Calculated properties

ZrTi2Ga4 (I4/mmm) by r2SCAN, at 300 K with vibrations → r2SCAN volume at 300 K including vibrational effects 16.72 Å³/atom
Mo3Si4 (I4/mmm) by r2SCAN, at 300 K with vibrations → r2SCAN volume at 300 K including vibrational effects 13.79 Å³/atom
NaSrCu (P-3m1) by r2SCAN, at 300 K with vibrations → r2SCAN volume at 300 K including vibrational effects 36.31 Å³/atom